Computed values

Formula; Symmetry; System; Method; Remark; Result
PtCs₂Br₄Cl₂; I4/mmm, no. 139; -; r2SCAN+rVV10 shifted to the HSE06 gap; -; "static index of refraction (electronic only) 2.03; optical permittivity ε_opt 4.10; RI at 589 nm 2.15; static electronic birefringence 0.131; birefringence at 589 nm 0.203; absorption threshold for vertical transitions at α = 1 μm⁻¹ 2.99 eV"
OsCrSrO₆; P312, no. 149; -; HSE; -; calculated energy gap 1.0 eV
CoNi₂Se₄; C2/m, no. 12; -; r²SCAN; -; calculated energy gap 0.0 eV
CrCu3Se4; P-43m; -; WC; -; "density of electronic states g(E) within roughly 0.4 eV on either side of the Fermi level 0.333 states/eV per atom; spin polarisation in the vicinity of the Fermi level 87.10 %; maximum atom-resolved spin moment 1.251 μ_B"
BiYK₂Te₄; P2/m, no. 10; -; r2SCAN+rVV10; -; "n(Te 5s) per atom summed over filled states 1.8; centre of gravity of the occupied Te 5s states with respect to the top of the valence band -9.84 eV; n(Te 5p) per atom summed over filled states 4.8; centre of gravity of the occupied Te 5p states with respect to the top of the valence band -1.35 eV"
cubic diamond (carbon); -; Al_C–P_C complex; r²SCAN; -; "complex binding energy (positive = bound) for Al_C• + P_C• -> (Al_C-P_C)•• -0.94 eV; complex binding energy (positive = bound) for Al_C× + P_C• -> (Al_C-P_C)• -0.87 eV; complex binding energy (positive = bound) for Al_C′ + P_C• -> (Al_C-P_C)× -0.65 eV"
Ga₂Zn₂Al₂Sr; R3̄m, no. 166; -; HSE; doubtful: it includes the strain energy of another functional's geometry; heat of formation -0.2 eV/atom
Au₈Mg₂Y; C2/m, no. 12; -; r²SCAN; -; "free-carrier plasma energy without interband screening 5.14 eV; minimum unscreened plasma energy over polarizations 5.03 eV; plasmonic FOM (−Re ε/Im ε) at 633 nm 0.77; total solar absorptance of an opaque surface 31 %; fraction of daylight transmitted by a 10-nm-thick film 26 %; hyperbolic window width 0.00 eV"
lanthanum tungsten nitride (LaWN₃); R3c, no. 161; -; HSE06+D3; -; magnetic moment 0.0 μB per atom
FeRu₂TiC; C2/m, no. 12; -; r²SCAN; -; "lattice constant a 5.653 Å; b 5.652 Å; c 3.759 Å; density 8.789 g/cm³; average distance from each atom to its closest neighbor 2.100 Å; mean separation ⟨d⟩ between titanium and its 12 closest neighbors 2.771 Å"
Sb₃O₂S₂; C2/m, no. 12; -; r2SCAN+rVV10; -; "mean net atomic charge of Sb from Bader analysis 1.44 e; mean net atomic charge of O from Bader analysis -1.29 e; mean net atomic charge of S from Bader analysis -0.86 e"
orthorhombic Zr₂Se(100) on a cubic CaO(100) substrate; -; -; r2SCAN+rVV10 with HSE06 band edges; this method failed a lab check: a barrier's change between two metals on one substrate; "φBn 2.14 eV; φBp 3.17 eV"
Ta3Rh2Pt3; Immm; -; r²SCAN; -; Rh-site Vzz 1.24 ×10²¹ V/m²
GaMg₂KO₄; I4̄2m, no. 121; -; HSE06+BSE; -; "binding energy Eb of the lowest-energy direct exciton 0.661 eV; lowest bright exciton energy 3.831 eV; real part of the complex refractive index at 589 nm with excitonic effects 1.827"
Ru₄PrB₄; I4₁/acd, no. 142; -; r²SCAN; -; average interband contribution to Im(ε) in the 800–2500 nm range 30
TlK₂RbBr₄; P2/m, no. 10; -; r2SCAN+rVV10; -; "modulus of rigidity (G) 8.1 GPa; Young's modulus E 21.1 GPa; Poisson's ratio 0.31; density 3.92 g/cm³; incompressibility K 18.2 GPa; universal anisotropy 4.3"
Ir₂W; Pnma, no. 62; -; r²SCAN; -; resistivity × MFP, worst axis 37.4 ×10⁻¹⁶ Ω m²
Zn₁₂Pd₃Mn; P4/mmm, no. 123; -; r²SCAN; -; magnetic moment 0.2 μB per atom
SrLi₂GeS₄; I4̄2m, no. 121; point defect Eu_Sr; r2SCAN with HSE06 band edges; -; "(+1/0) defect level above the top of the valence band 0.76 eV; (+1/0) defect level below the bottom of the conduction band 2.48 eV"
GeRuSe; Pmn21; -; r2SCAN shifted to the HSE06 gap; -; "static index of refraction (electronic only) 4.08; optical permittivity ε_opt 16.6; RI at 589 nm 5.15; static electronic birefringence 0.507; birefringence at 589 nm 0.770; absorption threshold for vertical transitions at α = 1 μm⁻¹ 1.50 eV"
ordered Cs₀.₅Li₀.₅Br; P4/nmm, no. 129; holes; r2SCAN + SOC; -; "maximum PF/τ at 300 K 22 ×10¹⁰ W/(m K² s); maximum PF/τ at 600 K 42 ×10¹⁰ W/(m K² s); maximum PF/τ at 900 K 50 ×10¹⁰ W/(m K² s)"
KGdW2O8; C2/c; -; r²SCAN; -; "K-site Vzz 0.77 ×10²¹ V/m²; EFG asymmetry parameter η at the K site 0.22; K quadrupolar coupling magnitude 1.12 MHz; highest K NQR frequency 0.563 MHz; Gd-site Vzz 12.3 ×10²¹ V/m²; EFG asymmetry parameter η at the Gd site 0.20"
TiRuGe; Ima2; -; r2SCAN + SOC; The undoped crystal's own electrons and holes change the coefficient by 10 μV/K or more up to 10²¹ per cm³ at 300 K, up to 10²¹ at 600 K and up to 10²¹ at 900 K, and the second set's often at heavier doping and lower temperature too. Those values, of which some even have their sign reversed, hang on the overlap, and on giving electrons and holes the same relaxation time. HSE06 gives these bands no gap; "intrinsic conductivity normalised by the relaxation time τ at 300 K 59 ×10¹⁸ per Ω m s; intrinsic conductivity normalised by the relaxation time τ at 600 K 59 ×10¹⁸ per Ω m s; intrinsic conductivity normalised by the relaxation time τ at 900 K 60 ×10¹⁸ per Ω m s"
ZnAu₂SiS₄; Pmn2₁, no. 31; -; HSE; -; calculated energy gap 2.5 eV
BaSrAu2Bi2; P-3m1; -; r2SCAN+rVV10; -; "reflectivity at 450 nm 50 %; reflectivity at 550 nm 56 %; reflectivity at 633 nm 50 %; reflectivity at 650 nm 50 %"
aluminum nitride (AlN); -; B_Al–Vac_N complex; r²SCAN; B_Al–v_N can rearrange into a lower defect; "complex binding energy (positive = bound) for B_Al× + Vac_N••• -> (B_Al-Vac_N)••• 2.13 eV; complex binding energy (positive = bound) for B_Al× + Vac_N•• -> (B_Al-Vac_N)•• 1.61 eV; complex binding energy (positive = bound) for B_Al× + Vac_N• -> (B_Al-Vac_N)• 1.13 eV; complex binding energy (positive = bound) for B_Al× + Vac_N× -> (B_Al-Vac_N)× 0.77 eV; complex binding energy (positive = bound) for B_Al× + Vac_N′ -> (B_Al-Vac_N)′ 0.86 eV"
HfMn2; P63/mmc; (10-10) surface, ending in Mn over 2 Hf; r²SCAN; -; E_vac − EF 4.0 eV
double perovskite RuPr₂LiO₆; -; -; r2SCAN shifted to the HSE06 gap; -; "static index of refraction (electronic only) 2.30; optical permittivity ε_opt 5.27; RI at 589 nm 2.43; static electronic birefringence 0.058; birefringence at 589 nm 0.089; absorption threshold for vertical transitions at α = 1 μm⁻¹ 2.83 eV"
Mn₂AgBr₆; P3̄1m, no. 162; -; r2SCAN+U+rVV10; -; calculated full band gap of the gapped spin channel 3.50 eV
LiSiS2; P2/m; -; r2SCAN+rVV10; -; "modulus of rigidity (G) 27 GPa; Young's modulus E 67 GPa"
Hg₅PtPd₂Te; P4̄m2, no. 115; -; r2SCAN+rVV10; -; "density 12.84 g/cm³; energy relative to competing phases 74 meV/atom; cohesive energy 2.52 eV/atom; N(EF) 0.28 per eV per atom"
ordered Mg₀.₁₂₅Cd₀.₈₇₅S₀.₁₂₅Se₀.₈₇₅; P3m1, no. 156; -; GGA-PBEsol; -; "C13 37.84 GPa; C33 81.91 GPa; C44 13.03 GPa; Hill-averaged Poisson ratio 0.368; aggregate compressional wave velocity VP 3.700 km s⁻¹; polycrystalline shear wave velocity 1.691 km s⁻¹"